{"formula": "KAl2(PO4)2F·4H2O", "sg": "No. 32", "xc": "r²SCAN and r²SCAN+rVV10", "remark": "signs depend on the cell's orientation", "Pockels coefficient (r42) [pm/V]": -2.09, "Pockels coefficient (r51) [pm/V]": -1.27, "Pockels coefficient (r13) [pm/V]": -1.16, "Pockels coefficient (r23) [pm/V]": -1.05, "Pockels coefficient (r33) [pm/V]": -0.34}
{"formula": "magnesium hexafluoroantimonate", "sg": "No. 5", "xc": "r²SCAN and r²SCAN+rVV10", "remark": "signs depend on the cell's orientation", "Pockels coefficient (r12) [pm/V]": 0.14, "Pockels coefficient (r22) [pm/V]": -0.12, "Pockels coefficient (r41) [pm/V]": 0.07, "Pockels coefficient (r61) [pm/V]": 0.06, "Pockels coefficient (r52) [pm/V]": -0.05, "Pockels coefficient (r43) [pm/V]": -0.03}